When MgHfFe₄ [F4̄3m] is calculated with r2SCAN meta-GGA, the mean Bader charge (Mg) is 1.56 e, the mean Bader charge (Hf) is 1.25 e and the mean Bader charge (Fe) is -0.70 e.
When Cu2HgF8 [P4/mcc] is calculated with r2SCAN meta-GGA, the mean Bader charge (Cu) is 1.59 e, the mean Bader charge (Hg) is 1.47 e and the mean Bader charge (F) is -0.58 e.
We ran r2SCAN meta-GGA on Ba₂MgIn₇ [P4̄m2] and found that its mean Bader charge (Ba) is 1.25 e, its mean Bader charge (Mg) is 1.34 e and its mean Bader charge (In) is -0.55 e.
When Cd3AsI2Cl [Pm] is calculated with r2SCAN+rVV10, the mean Bader charge (Cd) is 0.75 e, the mean Bader charge (As) is -0.67 e, the mean Bader charge (I) is -0.45 e and the mean Bader charge (Cl) is -0.67 e.
When Cr₂Ni₅Rh₂ [C2/m] is calculated with r2SCAN meta-GGA, the mean Bader charge (Cr) is 0.88 e, the mean Bader charge (Ni) is -0.13 e and the mean Bader charge (Rh) is -0.57 e.
When Sr₂MnPd₃Sb₄ [P4̄m2] is calculated with r2SCAN meta-GGA, the mean Bader charge (Sr) is 1.44 e, the mean Bader charge (Mn) is 0.64 e, the mean Bader charge (Pd) is -0.71 e and the mean Bader charge (Sb) is -0.35 e.
When Zr₆NiAs₂ [P6̄2m] is calculated with r2SCAN meta-GGA, the mean Bader charge (Zr) is 0.97 e, the mean Bader charge (Ni) is -2.05 e and the mean Bader charge (As) is -1.88 e.
We ran r2SCAN+rVV10 on C₁₁H₉BrO₄ [P2₁] and found that its mean Bader charge (C) is 0.36 e, its mean Bader charge (H) is 0.08 e, its mean Bader charge (O) is -1.15 e and its mean Bader charge (Br) is -0.06 e.
We ran r2SCAN+rVV10 on matlockite-type BaBrF [P4/nmm] and found that its mean Bader charge (Ba) is 1.64 e, its mean Bader charge (Br) is -0.78 e and its mean Bader charge (F) is -0.86 e.
When LuZnSn₂ [P4/nmm] is calculated with r2SCAN meta-GGA, the mean Bader charge (Lu) is 1.50 e, the mean Bader charge (Zn) is -0.20 e and the mean Bader charge (Sn) is -0.65 e.
When Ti₅Ge₃N [P6₃/mcm] is calculated with r2SCAN meta-GGA, the mean Bader charge (Ti) is 1.32 e, the mean Bader charge (Ge) is -1.62 e and the mean Bader charge (N) is -1.75 e.
We ran r2SCAN meta-GGA on Sc₁₁Mg₉Zn₄ [Cmmm] and found that its mean Bader charge (Sc) is 1.11 e and its mean Bader charge (Zn) is -2.60 e.
When BaAg2Au3 [Cmcm] is calculated with r2SCAN meta-GGA, the mean Bader charge (Ba) is 1.41 e, the mean Bader charge (Ag) is 0.04 e and the mean Bader charge (Au) is -0.50 e.
When Y₃Bi₂Sb [P3̄m1] is calculated with r2SCAN+rVV10, the mean Bader charge (Y) is 1.72 e, the mean Bader charge (Bi) is -1.69 e and the mean Bader charge (Sb) is -1.78 e.
We ran r2SCAN meta-GGA on Hf₃Au₄Ge₂ [P6̄2m] and found that its mean Bader charge (Hf) is 1.75 e, its mean Bader charge (Au) is -0.91 e and its mean Bader charge (Ge) is -0.81 e.
When Hg₂TeO₄ [C2/c] is calculated with r2SCAN+rVV10, the mean Bader charge (Hg) is 0.64 e, the mean Bader charge (Te) is 3.36 e and the mean Bader charge (O) is -1.16 e.
When Sr2IrPtSn4 [Amm2] is calculated with r2SCAN meta-GGA, the mean Bader charge (Sr) is 1.37 e, the mean Bader charge (Ir) is -1.49 e, the mean Bader charge (Pt) is -1.47 e and the mean Bader charge (Sn) is 0.05 e.
When C₁₀H₆N₄O₅Zn [P1̄] is calculated with r2SCAN+rVV10, the mean Bader charge (Zn) is 1.38 e, the mean Bader charge (C) is 0.57 e, the mean Bader charge (O) is -1.26 e, the mean Bader charge (N) is -0.85 e and the mean Bader charge (H) is 0.44 e.
We ran r2SCAN meta-GGA on V₄W₄Mo [I4/mmm] and found that its mean Bader charge (V) is 0.51 e, its mean Bader charge (W) is -0.49 e and its mean Bader charge (Mo) is -0.08 e.
When Pd₆Cu₅Al [Cmmm] is calculated with r2SCAN meta-GGA, the mean Bader charge (Pd) is -0.52 e, the mean Bader charge (Cu) is 0.23 e and the mean Bader charge (Al) is 1.96 e.
We ran r2SCAN+rVV10 on AgCrTe₂ [R3m] and found that its mean Bader charge (Ag) is 0.19 e, its mean Bader charge (Cr) is 1.03 e and its mean Bader charge (Te) is -0.61 e.
When La₈IrPt₂C [P2/m] is calculated with r2SCAN meta-GGA, the mean Bader charge (La) is 1.08 e, the mean Bader charge (Ir) is -2.35 e, the mean Bader charge (Pt) is -2.12 e and the mean Bader charge (C) is -2.08 e.
We ran r2SCAN meta-GGA on Ba2YbCu3O7 [Pmmm] and found that its mean Bader charge (Ba) is 1.55 e, its mean Bader charge (Yb) is 2.14 e, its mean Bader charge (Cu) is 1.12 e and its mean Bader charge (O) is -1.23 e.
When MoPt₂GeSi₂ [Pmc2₁] is calculated with r2SCAN meta-GGA, the mean Bader charge (Mo) is 0.42 e, the mean Bader charge (Pt) is -1.10 e, the mean Bader charge (Ge) is 0.29 e and the mean Bader charge (Si) is 0.74 e.